Simulation summary

tetragonal BaTaNb3O6 [I4/mmm, No. 139] | PBEsol+DMFT | Sommerfeld coefficient γ: 7.08 mJ/(mol K²)
cubic perovskite BaMoO3 [Pm-3m, No. 221], under uniaxial strain of -3% in the [111] direction | PBEsol+DMFT | Sommerfeld coefficient γ: 8.015 mJ/(mol K²)
HfFe4Al8 [I4/mmm], at 5 GPa | PBEsol+DMFT | Sommerfeld coefficient γ: 136.1 mJ/(mol K²)
cubic Zr3NbN [Pm-3m, No. 221] | PBEsol+DMFT | Sommerfeld coefficient γ: 7.710 mJ/(mol K²)
tetragonal TiW2Al5 [P4/mmm, No. 123] | PBEsol+DMFT | Sommerfeld coefficient γ: 10.752 mJ/(mol K²)
hexagonal TiIrGe [P-6m2, No. 187] | PBEsol+DMFT | Sommerfeld coefficient γ: 5.388 mJ/(mol K²)
hexagonal MoVSe4 [P-6m2, No. 187] | PBEsol+DMFT | Sommerfeld coefficient γ: 15.588 mJ/(mol K²)
trigonal Co2AlSi2 [P-3m1, No. 164], -3% biaxial strain in (0001), no Poisson relaxation | PBEsol+DMFT | Sommerfeld coefficient γ: 3.435 mJ/(mol K²)